Calculations on a film of NiSi₂(111) [Fm3̄m] on ZnS(111)B [F4̄3m], coincidence cell 3 with r2SCAN+rVV10 yield a shortest interatomic distance across the interface of 2.17 Å and an interface dipole potential of -0.962 eV.

With r2SCAN+rVV10, we obtain for P63/mmc Ti(10-11) on P4/mmm FePt(101) a shortest interatomic distance across the interface of 2.34 Å.